AlRu₂ (Cmcm, No. 63)
functional: r2SCAN
g(E_F): 0.73 per eV per atom